DFT results

[RS-DDH] Cd2InSbO6 in R3: calculated minimum direct band gap = 2.585 eV
[r2SCAN] (201) BaPd₂Sn surface in #62: surface energy γ = 0.78 J m-2
[r2SCAN] Ba₂LiAg₃Sn₄ in #115: heat of formation = -0.44 eV/atom
[r2SCAN] (123̄2) Ga₅Al₃SiO₁₄ surface in #146: surface energy γ = 1.56 J m-2
[PBEsol] CdIn2S4 in I-4, on the lattice of CdGa2S4: mean nearest-neighbour (NN) spacing = 2.441 angstrom, average distance from the In site to its 4 nearest neighbors = 2.439 angstrom
[r2SCAN+rVV10] Mg₂HgZn₂Se₅ in #119: magnitude of the Zn quadrupole coupling constant = 3.90 MHz, highest zero-field quadrupole resonance frequency of the Zn nuclei = 1.15 MHz
[r2SCAN] BaCu₃Ga₂ in #12: imaginary dielectric function ε2 (interband only) at 3 eV = 8.6, imaginary dielectric function ε2 (interband only) at 5 eV = 5.3
[PBEsol] HgIn₄Sb₄S in #160: heat of formation = -0.09 eV/atom